According to DFT-r2SCAN, CuCdAlS3 (space group Cm, #8) has a cell volume of 245.5 Å³, a number of atoms in the cell of 12 and a volume per atom of 20.46 Å³.
At the DFT-r2SCAN level, Cr2RuC2 (space group Cmcm, #63) shows a cell volume (20 atoms) of 197.2 Å³ and a volume per atom of 9.860 Å³.
According to SevenNet-l3i5 (machine-learned potential), MnGeSb2O8 (space group Cmmm, #65) (remark: not the ground state) has a cell volume (24 atoms) of 279.2 Å³.
At the DFT-r2SCAN level, CsRhF6 (space group R-3, #148) shows a cell volume (hexagonal axes, Z = 3) of 417.9 Å³.
According to DFT-r2SCAN, A15 Ti3Ir has a cell volume (8 atoms) of 125.1 Å³.
According to GFN1-xTB (tight binding), ε-titanium monoxide has a cell volume of 60.53 Å³, a number of formula units Z of 3 and a volume per atom of 10.09 Å³.
At the DFT-PBEsol level, WHfVO6 (space group P2) shows a cell volume of 193.7 Å³ and a number of formula units Z of 1.
At the DFT-r2SCAN level, Gd10Si8O3 (space group P6/mmm, #191) shows a cell volume of 424.8 Å³ and a number of formula units Z of 1.
At the DFT-PBEsol level, BaN6 (barium azide) (space group P63/m, #176) shows a cell volume (14 atoms) of 335.7 Å³.
At the DFT-r2SCAN level, GaBS3 (space group R-3c, #167) shows a cell volume (hexagonal axes, 30 atoms) of 512.4 Å³.
At the DFT-PBEsol level, U2Cu4P5 (space group I4/mmm, #139) shows a cell volume of 330.3 Å³ and a number of atoms in the cell of 22.
At the r2SCAN+U level, BaSr7Fe8O24 (space group Pm-3m, #221) shows a cell volume (40 atoms) of 461.6 Å³ and a volume per atom of 11.54 Å³.
According to DFT (LDA), Nb3VC2 (space group P3m1, #156) has a cell volume of 77.16 Å³ and a number of atoms in the cell of 6.
According to DFT-PBEsol, CuNi3Au3In3 (space group P3m1, #156) has a cell volume of 165.3 Å³, a number of atoms in the cell of 10 and a volume per atom of 16.53 Å³.
According to PET-OMat-S (machine-learned potential), CoAuCuSn3 (space group P-3m1) has a cell volume of 236.9 Å³ and a number of formula units Z of 2.
At the DFT (LDA) level, Cu2ZrP2 (space group P-3m1, #164) shows a cell volume of 73.66 Å³ and a number of formula units Z of 1.